DFT results

| formula | symmetry | theory | density [g/cm³] | cohesive energy [eV/atom] |
|---|---|---|---|---|
| ZrFeI3Cl3 | R3 | r²SCAN+rVV10 | 4.16 | 3.65 |